Computed values

## AlOCl, sheet
HSE06 hybrid DFT results
CBM depth below vacuum: 3.3 eV